Computed values

formula; symmetry; method; highest longitudinal-optic (LO) polar mode frequency [cm^-1]
La3InO6; Cmc21; r²SCAN; 610
huntite CaMg₃(CO₃)₄; -; r²SCAN; 1622